According to HSE06, a F–C defect pair (F(i)–C(O)) in alpha-quartz silica (remark: C_O–F_i(-3) can rearrange into a lower defect; C_O–F_i(-3) may not be converged; C_O–F_i can rearrange into a lower defect; shallow levels aren't counted) has a most negative stable charge state of -3 e.